First-principles data

L10 PdFe by PBE → cell volume 28.00 Å³, number of atoms in the cell 2
K2NiAs2 (space group Cmcm) by PET-OMat-S (machine-learned potential) → unit cell volume (20 atoms) 544.6 Å³, volume per atom 27.23 Å³
MnCo2Al3 (space group P4/mmm) by PBEsol → conventional cell volume (6 atoms) 69.90 Å³
rocksalt CdS by r2SCAN → unit cell volume (Z = 4) 162.7 Å³
LaIr (space group P63/mmc) by PBEsol → unit cell volume (Z = 2) 97.08 Å³, volume per atom 24.27 Å³
BaIr2GaAl (space group P4/nmm) by r2SCAN+rVV10 → conventional cell volume (10 atoms) 214.4 Å³
LaPt2Ge (space group Pnma) by r2SCAN → volume of the conventional unit cell 319.5 Å³, number of formula units Z 4, volume per atom 19.97 Å³
Li2SbPO6 (space group R-3) by vdW-DF-C09 → unit cell volume (hexagonal axes) 271.9 Å³, number of formula units Z 3
CrNbO4 (space group Cmmm) by LDA → unit cell volume (Z = 2) 124.4 Å³
Sc2Co (space group I4/mcm) by MS-B86bl → volume of the unit cell 226.5 Å³, number of formula units Z 4, volume per atom 18.87 Å³
ZrBr (space group R-3m) by r2SCAN+rVV10 → cell volume (hexagonal axes, 12 atoms) 301.9 Å³
ordered LiTiPtAl0.75Ga0.25 (space group I4mm) by PBEsol → unit cell volume 472.5 Å³, number of atoms in the cell 32
Cd3ZnN (space group Pm-3m) by BLYP → unit-cell volume (Z = 1) 101.0 Å³
Sc5Rh2Pt (space group I4/mcm) by r2SCAN → unit cell volume 621.4 Å³, number of formula units Z 4
Cd4ZnSe5 (space group R-3m) by PBEsol → unit-cell volume (hexagonal axes) 646.6 Å³, number of formula units Z 3
Ce2SeS (space group P4/mmm) by r2SCAN+rVV10 → conventional cell volume 102.5 Å³, number of formula units Z 1